## BiCr₃(BO₃)₄ (#155), temperature: 600 K
r2SCAN+U results
cubic-to-harmonic force ratio in percent at classical thermal displacements: 18
Γ_4ph as a percentage of Γ_total for heat-carrying phonons: 14
Wigner coherence term as a percentage of total κ_L: 17

## YAlTeO6 (P-31c), at 300 K
DFT (r2SCAN) results
cubic-to-harmonic force ratio in percent at classical thermal displacements: 12
Γ_4ph as a percentage of Γ_total for heat-carrying phonons: 2
Wigner coherence term as a percentage of total κ_L: 3